Calculations on the (100) surface of Ca2GeO4 (space group Pnma) (ending in Ca over 2 O, from the bulk band edges) with HSE06 yield a valence band maximum below the vacuum level of 5.6 eV.
With r2SCAN+U, we obtain for the (100) surface of Fe$_{2}$O$_{2}$(TeO$_{3}$) (space group P2$_{1}$/c) (outermost layer O, subsurface Te, from the bulk band edges) a valence band maximum below the vacuum level of 6.2 eV.
With GGA-PBEsol, we obtain for the (010) surface of SrSbS2I (space group P21/m) (13.1 Å film) a valence band maximum below the vacuum level of 5.0 eV.
With r2SCAN+rVV10, we obtain for the (001) surface of Rb4Zr6CCl18 (space group C2/m) (ending in Rb2Cl6 over 3 Zr, from the bulk band edges) a valence band maximum below the vacuum level of 5.0 eV.
With r2SCAN+U, we obtain for the (10-10) surface of CuAmO$_{2}$ (space group P6$_{3}$/mmc) a valence band maximum below the vacuum level of 4.0 eV.
With GGA-PBEsol, we obtain for a (101) slab of tetragonal SrRbCl₂Br (space group P4/mbm) (7.0 Å film) (remark: doubtful: the cells may differ in a second way, such as a distortion that only some of them made, so their differences needn't come from the stated change) a valence band maximum below the vacuum level of 5.9 eV.
Calculations on the (001) surface of AgPdRhO$_{4}$ (space group Imma) (outermost layer half a plane of Ag, subsurface 2 O, from the bulk band edges) with r²SCAN yield a valence band maximum below the vacuum level of 4.8 eV.
With r2SCAN+U, we obtain for the (201) surface of LaCuO$_{3}$ (space group C2/c) a valence band maximum below the vacuum level of 5.0 eV.
With HSE06, we obtain for the (310) surface of Na$_{2}$CuAs (space group Cmcm) (outermost layer As, subsurface Na, from the bulk band edges) a valence band maximum below the vacuum level of 3.8 eV.
Calculations on the (21-1) surface of TiTaO$_{3}$N (space group P2$_{1}$/c) with r²SCAN yield a valence band maximum below the vacuum level of 6.8 eV.
Calculations on the (01-1) surface of BaCuP$_{2}$O$_{7}$ (space group P-1) (outermost layer O, subsurface O, Ba and CuPO$_{2}$, from the bulk band edges) with r²SCAN yield a valence band maximum below the vacuum level of 6.2 eV.
With r2SCAN+D3(BJ), we obtain for the (11-20) surface of RbScTe2 (space group P63/mmc) (8.5 Å film) a valence band maximum below the vacuum level of 4.5 eV.
Calculations on the (001) surface of LaSbO$_{4}$ (space group C2/c) (d$_{slab}$ = 8.2 Å) with HLE16 yield a valence band maximum below the vacuum level of 7.5 eV.
With r²SCAN, we obtain for the (111) surface of ScRhTe (space group F-43m) (ending in Sc over Rh, from the bulk band edges) a valence band maximum below the vacuum level of 3.3 eV.
With HSE06, we obtain for the (010) surface of BaCoOS (space group Cmcm) (outermost layer S, subsurface Ba, from the bulk band edges) a valence band maximum below the vacuum level of 6.0 eV.
With r2SCAN+D4, we obtain for the (0001) surface of Y$_{2}$Bi$_{2}$As$_{2}$Se$_{3}$ (space group P-3m1) a valence band maximum below the vacuum level of 6.2 eV.